[r2SCAN+rVV10] YCaSr2Te4 in P2/m: worst-axis resistivity scaling figure of merit ρ0 × λ = 39.6 ×10⁻¹⁶ Ω m²
[r²SCAN] Sc6As3PS2 in C2/m: worst-axis resistivity scaling figure of merit ρ0 × λ = 20.3 ×10⁻¹⁶ Ω m²